Calculated properties

We ran r2SCAN on Sr2ZnSn2 (space group C2/m) and found that its energy above the hull (EAH) is 41 meV per atom, its cohesive energy E$_c$ is 2.97 eV atom⁻¹, its total density of states (TDOS) at E$_F$ is 0.10 per eV per atom, its γ$_{band}$ is 1.15 mJ/(mol K²), its crystal density is 5.34 g/cm³ and its ΔH$_f$ (incl. SOC) is -0.650 eV atom⁻¹.

We ran PBEsol+DMFT on NbMo$_3$Se$_7$Te (space group P3m1) (-2% biaxial strain in the (0001) plane) and found that its Sommerfeld coefficient γ is 8.69 mJ/(mol K²).

When NiPtGeO$_5$ (space group P$\bar{1}$) is calculated with PET-OMat, harmonic, on a structure that the potential relaxed and DFT didn't, the MLIP ratio of the top to the bottom of the first phonon gap (1 if gapless) is 1.05, the zero-point energy from a machine-learned potential is 70.9 meV per atom and the vibrational contribution to the entropy at T = 298 K (ML potential) is 143.2 J/(mol K).

We ran PBEsol+DMFT on the YNi$_2$SiP (100) surface (space group I4mm) (5.8 Å film) and found that its Sommerfeld coefficient γ is 7.110 mJ/(mol K²).

When Ti$_3$VIn$_2$C$_2$ (space group P3m1) is calculated with r2SCAN, the energy above the hull (EAH) is 2 meV per atom, the cohesive energy E$_c$ is 5.55 eV atom⁻¹, the total density of states (TDOS) at E$_F$ is 0.31 per eV per atom, the γ$_{band}$ is 5.84 mJ/(mol K²) and the crystal density is 6.38 g/cm³.

When AgPdF$_6$ (space group P$\bar{1}$) is calculated with r2SCAN, the vib. entropy (50 K) is 23.2 J/(mol K), the vib. entropy (100 K) is 65.6 J/(mol K), the vib. entropy (200 K) is 144.8 J/(mol K), the vib. entropy (298 K) is 205.6 J/(mol K), the vib. entropy (600 K) is 332.0 J/(mol K) and the vib. entropy (1000 K) is 430.4 J/(mol K).

We ran r2SCAN+rVV10 on AgIn$_2$SbTe$_2$ (space group I$\bar{4}$m2) and found that its vib. entropy (50 K) is 66.0 J/(mol K), its vib. entropy (100 K) is 135.0 J/(mol K), its vib. entropy (200 K) is 226.2 J/(mol K), its vib. entropy (298 K) is 283.8 J/(mol K), its vib. entropy (600 K) is 387.0 J/(mol K) and its vib. entropy (1000 K) is 463.2 J/(mol K).

We ran r2SCAN on WMnCo$_2$ (space group Fm$\bar{3}$m) and found that its energy above the hull (EAH) is 42 meV per atom, its cohesive energy E$_c$ is 5.23 eV atom⁻¹, its total density of states (TDOS) at E$_F$ is 0.27 per eV per atom, its γ$_{band}$ is 2.52 mJ/(mol K²), its crystal density is 11.69 g/cm³ and its ΔH$_f$ (incl. SOC) is -0.062 eV atom⁻¹.

When the WCr (110) surface (space group Pm$\bar{3}$m) (4.2 Å film) is calculated with PBEsol+DMFT, the Sommerfeld coefficient γ is 7.120 mJ/(mol K²).

When FeSn$_4$ (space group P4/mcc) (+0.5% biaxial strain in the (001) plane) is calculated with PBEsol+DMFT (remark: doubtful: the k-mesh, or the interpolation on it, may be too coarse), the Sommerfeld coefficient γ is 6.810 mJ/(mol K²).

We ran r2SCAN on CaNbF$_6$ (space group C2/m) and found that its vib. entropy (50 K) is 33.6 J/(mol K), its vib. entropy (100 K) is 86.4 J/(mol K), its vib. entropy (200 K) is 176.0 J/(mol K), its vib. entropy (298 K) is 240.8 J/(mol K), its vib. entropy (600 K) is 369.6 J/(mol K) and its vib. entropy (1000 K) is 468.8 J/(mol K).

We ran r2SCAN on CaCo2Ga5 (space group Immm) and found that its energy above the hull (EAH) is 78 meV per atom, its cohesive energy E$_c$ is 3.49 eV atom⁻¹, its total density of states (TDOS) at E$_F$ is 0.57 per eV per atom, its γ$_{band}$ is 10.80 mJ/(mol K²) and its crystal density is 6.39 g/cm³.

We ran r2SCAN on Sr$_4$Ca$_3$Pd$_2$ (space group C2/m) and found that its energy above the hull (EAH) is 41 meV per atom, its cohesive energy E$_c$ is 2.72 eV atom⁻¹, its total density of states (TDOS) at E$_F$ is 0.54 per eV per atom, its γ$_{band}$ is 11.52 mJ/(mol K²) and its crystal density is 3.29 g/cm³.

We ran r2SCAN on In2WO6 (space group P42/mnm) and found that its vib. entropy (50 K) is 12.6 J/(mol K), its vib. entropy (100 K) is 45.9 J/(mol K), its vib. entropy (200 K) is 118.8 J/(mol K), its vib. entropy (298 K) is 181.8 J/(mol K), its vib. entropy (600 K) is 315.9 J/(mol K) and its vib. entropy (1000 K) is 425.7 J/(mol K).

When LaCoGa6 (space group P4/mmm) is calculated with PBEsol+DMFT, the Sommerfeld coefficient γ is 7.824 mJ/(mol K²).

We ran r2SCAN on Nb$_3$W$_2$Mo$_4$ (space group P$\bar{3}$m1) and found that its energy above the hull (EAH) is 9 meV per atom, its cohesive energy E$_c$ is 6.52 eV atom⁻¹, its total density of states (TDOS) at E$_F$ is 0.45 per eV per atom, its γ$_{band}$ is 9.54 mJ/(mol K²), its crystal density is 11.63 g/cm³ and its ΔH$_f$ (incl. SOC) is -0.100 eV atom⁻¹.

We ran r2SCAN on Pu$_5$S$_6$ (space group C2/m) and found that its energy above the hull (EAH) is 39 meV per atom, its cohesive energy E$_c$ is 5.24 eV atom⁻¹, its total density of states (TDOS) at E$_F$ is 0.44 per eV per atom, its γ$_{band}$ is 11.3 mJ/(mol K²), its crystal density is 8.56 g/cm³ and its ΔH$_f$ (incl. SOC) is -2.110 eV atom⁻¹.

We ran r2SCAN on La$_3$ON$_2$ (space group Immm) and found that its energy above the hull (EAH) is 0.0 meV per atom, its cohesive energy E$_c$ is 6.15 eV atom⁻¹, its total density of states (TDOS) at E$_F$ is 0.24 per eV per atom, its γ$_{band}$ is 3.36 mJ/(mol K²) and its crystal density is 7.06 g/cm³.

We ran r2SCAN on Cu$_4$ScTe$_4$ (space group I$\bar{4}$2m) and found that its energy above the hull (EAH) is 54 meV per atom, its cohesive energy E$_c$ is 3.59 eV atom⁻¹, its total density of states (TDOS) at E$_F$ is 0.46 per eV per atom, its γ$_{band}$ is 9.81 mJ/(mol K²), its crystal density is 6.12 g/cm³ and its ΔH$_f$ (incl. SOC) is -0.401 eV atom⁻¹.

When CaRhIr$_2$Ga$_4$ (space group R$\bar{3}$m) is calculated with r2SCAN, the energy above the hull (EAH) is 52 meV per atom, the cohesive energy E$_c$ is 4.75 eV atom⁻¹, the total density of states (TDOS) at E$_F$ is 0.37 per eV per atom, the γ$_{band}$ is 7.04 mJ/(mol K²), the crystal density is 9.99 g/cm³ and the ΔH$_f$ (incl. SOC) is -0.600 eV atom⁻¹.

We ran PBEsol+DMFT on Ni$_2$Al (space group I4/mmm) (on the lattice of Pt2Al) and found that its Sommerfeld coefficient γ is 8.358 mJ/(mol K²).

We ran r2SCAN on Co$_6$RhIr (space group P$\bar{6}$m2) and found that its energy above the hull (EAH) is 14 meV per atom, its cohesive energy E$_c$ is 5.11 eV atom⁻¹, its total density of states (TDOS) at E$_F$ is 0.72 per eV per atom, its γ$_{band}$ is 13.60 mJ/(mol K²), its crystal density is 11.49 g/cm³ and its ΔH$_f$ (incl. SOC) is 0.004 eV atom⁻¹.

We ran PET-OMAD-S (machine-learned potential) on copper(III) oxide (Cu$_2$O$_3$) (space group Fdd2) and found that its frequency of the lowest Γ-point optical mode (negative values denote imaginary frequencies) is 134.2 cm^-1, its average linear CTE at room temperature is 6.150 ×10⁻⁶ K⁻¹, its macroscopic Grüneisen parameter at room temperature is 0.480, its C$_p$ at room temperature is 94.90 J/(mol K) and its S_298.15 is 92.35 J/(mol K).

When stannite copper zinc germanium selenide (Cu2ZnGeSe4) (space group I$\bar{4}$2m) is calculated with PET-OMAD-S (machine-learned potential), the frequency of the lowest Γ-point optical mode (negative values denote imaginary frequencies) is 62.66 cm^-1, the average linear CTE at room temperature is 7.367 ×10⁻⁶ K⁻¹, the macroscopic Grüneisen parameter at room temperature is 0.804, the C$_p$ at room temperature is 190.40 J/(mol K) and the S_298.15 is 296.56 J/(mol K).